Calculated properties

According to MACE-MPA-0 (machine-learned potential), ZnCdTe₂ (space group P4̄m2, #115) has a unit cell volume of 265.1 Å³, a number of formula units Z of 2 and a volume per atom of 33.14 Å³.
At the PBEsol level, PbSi₅C₄Ge₂ (space group P3m1, #156) shows a volume of the conventional unit cell (Z = 1) of 174.0 Å³.
According to r2SCAN, CaEu4O5 (space group I4/m) has a conventional cell volume of 313.4 Å³ and a number of formula units Z of 2.
According to HSE06, Au2Al (space group Pnma) has a unit cell volume (Z = 4) of 197.7 Å³ and a volume per atom of 16.48 Å³.
According to r2SCAN, Ac₂PdGe (space group Fm3̄m, #225) has a cell volume of 459.2 Å³, a number of atoms in the cell of 16 and a volume per atom of 28.70 Å³.
According to AM05, Ti5Ga (space group Cmmm) has a unit cell volume of 194.0 Å³ and a number of atoms in the cell of 12.
At the PET-MAD-S 1.6+D3(BJ) (machine-learned potential) level, Ga8Se5S3 (space group P3m1) shows a conventional cell volume of 371.3 Å³ and a number of atoms in the cell of 16.
At the r2SCAN level, ordered Ba₀.₅Ca₀.₅LiBi₂ (space group Imma, #74) shows a unit cell volume of 979.1 Å³ and a number of atoms in the cell of 32.